First-principles data

Mg2AlNbO6 (Fm-3m) / revTPSS / volume per atom: 11.1 Å³/atom
MnCr6Ga6 (Immm) / PET-OMat-S (machine-learned potential) / Voigt–Reuss–Hill shear modulus: 66.32 GPa / aggregate Young's modulus Y (VRH): 169.7 GPa / Poisson's ratio from the Hill-averaged bulk and shear moduli: 0.279 / polycrystalline longitudinal sound velocity: 5.539 km/s / speed of sound (shear waves, polycrystal): 3.065 km/s / Debye temperature from elastic wave velocities: 419.8 K
tetragonal ZrRhPdZn intermetallic (I-4m2, tetragonal) / DFT (r2SCAN) / ħω_p (intraband, unscreened): 4.73 eV / minimum unscreened ħω_p over polarizations: 2.84 eV / energy of the lowest-lying plasmon: 13.83 eV / solar absorptance of an opaque sample: 43 % / T<sub>vis</sub> of a 10 nm film: 22 % / width of the photon-energy range with hyperbolic dispersion: 0.28 eV
tetragonal rubidium lanthanum gallium oxide (Rb<sub>2</sub>LaGaO<sub>4</sub>) (I-4, tetragonal) / DFT (r2SCAN) / conduction-band effective mass parallel to the ab plane: 0.50 m₀ / electron effective mass along c: 0.45 m₀
orthorhombic Ti<sub>2</sub>AgAu<sub>5</sub> intermetallic (Cmmm, orthorhombic) / DFT (r2SCAN) / mean density of states in a window of roughly ±0.4 eV centred on E<sub>F</sub>: 0.681 states/eV per atom / ω<sub>max</sub>(Γ) of the simulation cell: 194.8 1/cm
orthorhombic LaYMn<sub>2</sub>Os<sub>2</sub>P<sub>4</sub> (C222, orthorhombic) / MACE-MPA-0 (machine-learned potential) / frequency of the lowest Γ-point optical mode (negative values denote imaginary frequencies): 56.21 1/cm
monoclinic yttrium magnesium telluride (Y<sub>2</sub>MgTe<sub>4</sub>) (C2/m, monoclinic) / r2SCAN+rVV10 shifted to the HSE06 gap / calculated absorption threshold measured from the band-gap energy: 0.96 eV / photon energy at which the direct absorption coefficient reaches 10 μm⁻¹: 2.59 eV / absorption coefficient at 589 nm from direct transitions: 0.49 per μm / ideal solar conversion efficiency of a 0.5 micron thick PV cell without phonon-assisted absorption: 12.3 %
tetragonal cobalt manganese ruthenium oxide (CoMnRuO<sub>6</sub>) (P4<sub>2</sub>nm, tetragonal) / r2SCAN+U / n(O 2p) per atom summed over filled states: 4.9 / mean energy of the filled oxygen 2p states measured from the Fermi level: -4.27 eV
cubic cesium rubidium vanadium nitride (CsRbV<sub>2</sub>N<sub>4</sub>) (F-43m, cubic) / HSEsol / calculated VBM–CBM gap: 1.26 eV
tetragonal Cd<sub>2</sub>SnSiAs<sub>4</sub> (I-42m, tetragonal) / HSE12s / elastic stiffness constant C<sub>44</sub>: 39.31 GPa / Poisson's ratio from the Hill-averaged bulk and shear moduli: 0.287 / polycrystalline longitudinal sound velocity: 4.397 km/s / speed of sound (shear waves, polycrystal): 2.402 km/s / Debye temperature from elastic wave velocities: 269.2 K
hafnium zirconium oxide (HfZrO<sub>4</sub>) (P-1, triclinic) / GW (G0W0@r2SCAN) / calculated VBM–CBM gap: 5.81 eV
tetragonal Ba<sub>3</sub>MgN<sub>2</sub>O (P4/mmm, tetragonal) / LAK / calculated VBM–CBM gap: 0.46 eV
rhombohedral thallium lutetium telluride (TlLuTe<sub>2</sub>) (R-3m, rhombohedral), thallium-on-tellurium antisite (Tl<sub>Te</sub>), under the most favorable growth conditions for the defect / r2SCAN+rVV10 with HSE06 band edges / formation energy E<sub>f</sub> of the defect with charge -3 for a Fermi level at the top of the valence band: 3.58 eV
rhombohedral magnesium rhodium tin oxide (MgRh<sub>2</sub>SnO<sub>6</sub>) (R3, rhombohedral) / DFT (r2SCAN) / principal component of the electric field gradient at the magnesium site: 0.66 ×10²¹ V/m² / Mg quadrupolar asymmetry parameter η<sub>Q</sub>: 0.00 / Mg quadrupolar coupling constant C<sub>Q</sub> (absolute value): 3.16 MHz / highest nuclear quadrupole resonance frequency of magnesium: 0.948 MHz / principal component of the electric field gradient at the tin site: 5.22 ×10²¹ V/m² / Sn quadrupolar asymmetry parameter η<sub>Q</sub>: 0.00
tilasite (CaMg(AsO<sub>4</sub>)F), chlorine replacing oxygen (Cl<sub>O</sub>), 8f site, fractional coordinates 0.18, 0.44, 0.92 / r2SCAN with HSE06 band edges / E(-/+) - E<sub>VBM</sub>: 4.07 eV / E<sub>CBM</sub> - E(-/+): 2.24 eV
tetragonal Y<sub>2</sub>AgZnAs<sub>2</sub>O<sub>2</sub> (P-4m2, tetragonal) / DFT (r2SCAN) / n(As 4s) per atom summed over filled states: 1.7 / mean energy of the filled arsenic 4s states measured from the Fermi level: -10.70 eV / n(As 4p) per atom summed over filled states: 4.2 / mean energy of the filled arsenic 4p states measured from the Fermi level: -2.45 eV / n(O 2p) per atom summed over filled states: 4.9 / mean energy of the filled oxygen 2p states measured from the Fermi level: -4.11 eV
monoclinic Mg<sub>2</sub>GaSbN<sub>4</sub> (Pc, monoclinic) / hybrid DFT (HSE06) / calculated VBM–CBM gap: 2.89 eV
orthorhombic barium germanide (BaGe<sub>6</sub>) (Cmcm, orthorhombic) / DFT (r2SCAN) / SC gap: 0.40 meV / relative width of the superconducting gap distribution: 36 % / superconducting London penetration depth: 57 nm / ξ: 220 nm / γ (with electron-phonon mass enhancement): 9.6 mJ/(K² mol of formula units) / spin-summed Fermi-level DOS: 0.35 per eV per atom
orthorhombic EuIBr (Pnma, orthorhombic) / r2SCAN+rVV10 / electron band mass: 0.51 m₀
monoclinic HfZrS<sub>3</sub>Se (C2/m, monoclinic), two-dimensional crystal, 5L / r2SCAN+D3(BJ) / cleavage energy E<sub>cl</sub>: 0.35 J/m²
orthorhombic scandium manganese ruthenium germanide (Sc<sub>3</sub>Mn<sub>2</sub>RuGe<sub>3</sub>) (Amm2, orthorhombic) / DFT (r2SCAN) / distance between the nearest ruthenium and germanium atoms: 2.53 Å / distance between the nearest manganese and germanium atoms: 2.55 Å / distance between the nearest scandium and germanium atoms: 2.75 Å
tetragonal BeZnGe<sub>2</sub>As<sub>4</sub> (I-4, tetragonal), +4.5% [100]/[001] shear strain / PET-MAD-S 1.6+D3(BJ) (machine-learned potential) / frequency of the lowest Γ-point optical mode (negative values denote imaginary frequencies): 91.36 1/cm
triclinic C<sub>28</sub>H<sub>28</sub>Br<sub>2</sub>N<sub>4</sub>O<sub>10</sub>Zn (P-1, triclinic) / r2SCAN+rVV10 / principal component of the electric field gradient at the zinc site: -3.91 ×10²¹ V/m² / Zn quadrupolar asymmetry parameter η<sub>Q</sub>: 0.23 / Zn quadrupolar coupling constant C<sub>Q</sub> (absolute value): 11.5 MHz / highest nuclear quadrupole resonance frequency of zinc: 3.42 MHz / principal component of the electric field gradient at the bromine site: 73.9 ×10²¹ V/m² / Br quadrupolar asymmetry parameter η<sub>Q</sub>: 0.06
orthorhombic BaLaON (Pca2<sub>1</sub>, orthorhombic), temperature: 300 K / DFT (r2SCAN) / lattice contribution to the thermal conductivity along a within one grain of size 100 nm: 3.2 W/(m K) / lattice thermal conductivity along the b axis within a single 100 nm grain: 2.3 W/(m K) / intragranular κ<sub>lat</sub> along the c axis (grain size 100 nm): 6.4 W/(m K)
rhombohedral Zn<sub>5</sub>STe<sub>4</sub> (R3m, rhombohedral) / DFT-PBEsol / formation energy per atom: -0.44 eV per atom
tetragonal Mg<sub>2</sub>TaPt<sub>9</sub> intermetallic (P4/mmm, tetragonal) / DFT (r2SCAN) / Ta 5d PDOS at E<sub>F</sub> (states/eV/Ta atom): 0.41 / Pt 5d PDOS at E<sub>F</sub> (states/eV/Pt atom): 0.79
orthorhombic LiSr<sub>2</sub>UO<sub>4</sub>N (Cmme, orthorhombic) / r2SCAN+U / volumetric mass density: 6.05 g/cm^3
Cs2KPmCl6 (P21/c) / r2SCAN+rVV10 / distance between the nearest promethium and chlorine atoms: 2.71 Å / distance between the nearest potassium and chlorine atoms: 3.00 Å / distance between the nearest cesium and chlorine atoms: 3.46 Å
cubic Mg<sub>3</sub>Ni<sub>6</sub>Ga<sub>2</sub> intermetallic (Im-3m, cubic) / DFT (r2SCAN) / n(Ni 3d) per atom summed over filled states: 8.9 / mean energy of the filled nickel 3d states measured from the Fermi level: -1.80 eV / n(Ga 4s) per atom summed over filled states: 1.4 / mean energy of the filled gallium 4s states measured from the Fermi level: -7.22 eV / n(Ga 4p) per atom summed over filled states: 2.9 / mean energy of the filled gallium 4p states measured from the Fermi level: -3.74 eV
CaLaCu2Ga2 (P-3m1) / DFT (r2SCAN) / Ca 3d PDOS at E<sub>F</sub> (states/eV/Ca atom): 0.45 / La 5d PDOS at E<sub>F</sub> (states/eV/La atom): 1.16 / La 4f PDOS at E<sub>F</sub> (states/eV/La atom): 0.14 / Cu 3d PDOS at E<sub>F</sub> (states/eV/Cu atom): 0.17 / Ga 4s PDOS at E<sub>F</sub> (states/eV/Ga atom): 0.030 / Ga 4p PDOS at E<sub>F</sub> (states/eV/Ga atom): 1.18
monoclinic titanium tin oxide (TiSn<sub>3</sub>O<sub>8</sub>) (Pc, monoclinic), carriers: electrons / hybrid DFT (HSE06) / smallest principal electron effective mass (HSE06): 0.27 m₀ / HSE06 electron effective mass along the heaviest direction: 8.56 m₀ / assured electron density-of-states effective mass (HSE06): 0.58 m₀ / HSE06 Fermi surface complexity factor for electrons: 1.5 / assured HSE06 conduction-band complexity factor: 1.5 / min[E<sub>CB2</sub>(k) − E<sub>CB1</sub>(k)] for k near the CBM (HSE06): 0.64 eV
rhombohedral silver palladium oxide (AgPd<sub>4</sub>O<sub>8</sub>) (R-3m, rhombohedral) / DFT (r2SCAN) / distance between the nearest palladium and oxygen atoms: 2.01 Å / distance between the nearest silver and oxygen atoms: 2.44 Å